We ran r²SCAN on Ca3Pt4As4 (calcium platinum arsenide) (space group #47) and found that its shear modulus is 26.6 GPa, its modulus of elasticity in tension is 73.1 GPa, its Poisson coefficient is 0.38, its mass density is 9.04 g cm⁻³, its modulus of hydrostatic compression is 92.1 GPa and its universal elastic anisotropy (AU) is 6.3.
When the Y-Pd-Ag compound Y4PdAg3 (space group #25) is calculated with r²SCAN, the shear modulus is 15.6 GPa, the modulus of elasticity in tension is 43.7 GPa, the Poisson coefficient is 0.40, the mass density is 6.78 g cm⁻³, the modulus of hydrostatic compression is 71.4 GPa and the universal elastic anisotropy (AU) is 5.9.
We ran r²SCAN+rVV10 on Pb7Bi (space group Fm-3m) and found that its shear modulus is 11 GPa and its modulus of elasticity in tension is 32 GPa.
We ran r²SCAN on Sc2Hf2Zr5 (space group C2/m) and found that its shear modulus is 34.2 GPa, its modulus of elasticity in tension is 90.2 GPa, its Poisson coefficient is 0.32, its mass density is 7.14 g cm⁻³, its modulus of hydrostatic compression is 82.1 GPa and its universal elastic anisotropy (AU) is 1.1.
We ran r²SCAN on Sc2TeS (space group P63/mmc) and found that its shear modulus is 51.2 GPa, its modulus of elasticity in tension is 128 GPa, its Poisson coefficient is 0.25, its mass density is 4.93 g cm⁻³, its modulus of hydrostatic compression is 86.5 GPa and its universal elastic anisotropy (AU) is 0.45.
We ran r²SCAN+rVV10 on La10Se19 (lanthanum selenide) (space group #86) and found that its shear modulus is 38.3 GPa, its modulus of elasticity in tension is 97.1 GPa, its Poisson coefficient is 0.27, its mass density is 6.27 g cm⁻³, its modulus of hydrostatic compression is 69.6 GPa and its universal elastic anisotropy (AU) is 0.17.
When MnTaN (space group P4/nmm) is calculated with r²SCAN, the shear modulus is 104 GPa and the modulus of elasticity in tension is 266 GPa.
We ran r²SCAN on Sr2Ga2S5 (strontium gallium sulfide) (space group #61) and found that its shear modulus is 25.1 GPa, its modulus of elasticity in tension is 63.3 GPa, its Poisson coefficient is 0.26, its mass density is 3.71 g cm⁻³, its modulus of hydrostatic compression is 44.0 GPa and its universal elastic anisotropy (AU) is 0.30.
We ran r²SCAN+U on CoTa2O6 (cobalt tantalum oxide) (space group #136) and found that its shear modulus is 90.9 GPa, its modulus of elasticity in tension is 238 GPa, its Poisson coefficient is 0.31, its mass density is 8.31 g cm⁻³, its modulus of hydrostatic compression is 205 GPa and its universal elastic anisotropy (AU) is 1.3.
When HfGa2-type TiAl2 is calculated with r²SCAN, the shear modulus is 90.0 GPa, the modulus of elasticity in tension is 215 GPa, the Poisson coefficient is 0.20, the mass density is 3.59 g cm⁻³, the modulus of hydrostatic compression is 118 GPa and the universal elastic anisotropy (AU) is 0.11. Experiment gives it a density of 3.512 g/cm³ (X-ray density).
When Ba2HfNbO6 (barium hafnium niobium oxide) (space group #225) is calculated with r²SCAN+rVV10, the shear modulus is 101 GPa and the modulus of elasticity in tension is 257 GPa.
When Ba2MgAu4Ge3 (barium magnesium gold germanide) (space group #115) is calculated with r²SCAN, the shear modulus is 27.3 GPa, the modulus of elasticity in tension is 72.1 GPa, the Poisson coefficient is 0.32, the mass density is 9.39 g cm⁻³, the modulus of hydrostatic compression is 68.1 GPa and the universal elastic anisotropy (AU) is 0.56.
When Nd2AuP3 (neodymium gold phosphide) (space group #62) is calculated with r²SCAN, the shear modulus is 41.1 GPa, the modulus of elasticity in tension is 105 GPa, the Poisson coefficient is 0.28, the mass density is 7.28 g cm⁻³, the modulus of hydrostatic compression is 77.9 GPa and the universal elastic anisotropy (AU) is 0.42.
We ran r²SCAN+U on LiMoO3 (lithium molybdenum oxide) (space group #9) and found that its shear modulus is 89 GPa and its modulus of elasticity in tension is 220 GPa.
We ran r²SCAN on CaLaPd4Si4 (calcium lanthanum palladium silicide) (space group #123) and found that its shear modulus is 52.5 GPa, its modulus of elasticity in tension is 138 GPa, its Poisson coefficient is 0.31, its mass density is 6.66 g cm⁻³, its modulus of hydrostatic compression is 121 GPa and its universal elastic anisotropy (AU) is 0.20.
We ran r²SCAN+rVV10 on CdGaSbTe (space group Pca21) and found that its shear modulus is 22 GPa and its modulus of elasticity in tension is 56 GPa.
We ran r²SCAN on CaGeO3 wollastonite (space group P-1) and found that its shear modulus is 41 GPa and its modulus of elasticity in tension is 107 GPa. When CaGeO3 (perovskite, Pnma) is measured, the shear modulus is 109 GPa (isotropic aggregate).
We ran r²SCAN on Ag4MgO6 (silver magnesium oxide) (space group #166) and found that its shear modulus is 16.4 GPa, its modulus of elasticity in tension is 45.4 GPa, its Poisson coefficient is 0.38, its mass density is 5.22 g cm⁻³, its modulus of hydrostatic compression is 62.4 GPa and its universal elastic anisotropy (AU) is 5.9.
When La5Cu3Ga2Si3BrF (space group R3m) is calculated with r²SCAN+rVV10, the shear modulus is 36 GPa and the modulus of elasticity in tension is 93 GPa.
When K2Ba2Fe3Ru5As4P4 (space group P1) is calculated with r²SCAN, the shear modulus is 34 GPa and the modulus of elasticity in tension is 86 GPa.
We ran r²SCAN on Sr2Cu4BiAs3 (space group P-4m2) and found that its shear modulus is 26.2 GPa, its modulus of elasticity in tension is 70.6 GPa, its Poisson coefficient is 0.35, its mass density is 7.15 g cm⁻³, its modulus of hydrostatic compression is 75.9 GPa and its universal elastic anisotropy (AU) is 0.18.
When In3SbSe2 (space group #139) is calculated with r²SCAN+rVV10, the shear modulus is 28.9 GPa, the modulus of elasticity in tension is 74.8 GPa, the Poisson coefficient is 0.29, the mass density is 6.73 g cm⁻³, the modulus of hydrostatic compression is 59.8 GPa and the universal elastic anisotropy (AU) is 0.67.
When Na2Li6Ir6As7 (sodium lithium iridium arsenide) (space group #174) is calculated with r²SCAN+rVV10, the shear modulus is 40 GPa and the modulus of elasticity in tension is 107 GPa.
We ran r²SCAN on HfZr2Sb3 (space group Cmcm) and found that its shear modulus is 60.4 GPa, its modulus of elasticity in tension is 150 GPa, its Poisson coefficient is 0.25, its mass density is 8.56 g cm⁻³, its modulus of hydrostatic compression is 96.8 GPa and its universal elastic anisotropy (AU) is 0.94.